BeZn4SeTe4 (space group Imm2) by PBEsol -> lowest optical phonon at the zone centre (negative if imaginary) 45.37 cm⁻¹, mean electronic relative permittivity 8.504, long-wavelength refractive index (mean over directions) 2.916
LaPdSn₃ (space group Pmn2₁) by r2SCAN -> electrons per atom (filled shells, La 5d) 2.2, band centre from the Fermi level (filled shells, La 5d) -2.73 eV, electrons per atom (filled shells, La 4f) 0.2, band centre from the Fermi level (filled shells, La 4f) -1.47 eV, electrons per atom (filled shells, Pd 4d) 9.3, band centre from the Fermi level (filled shells, Pd 4d) -3.90 eV
CuGePS (space group R3m), Sb on Ge's site, in the growth that favours it most by r²SCAN with HSE06 band edges -> formation energy with Fermi level at valence band top (charge +1) 1.02 eV, formation energy with Fermi level at valence band top (charge 0) 1.43 eV, formation energy with Fermi level at valence band top (charge -1) 2.11 eV
BaPt2CuZn4 (space group R-3m) by r2SCAN -> reflectance (450 nm) 57 %, reflectance (550 nm) 67 %, reflectance (633 nm) 72 %, reflectance (650 nm) 73 %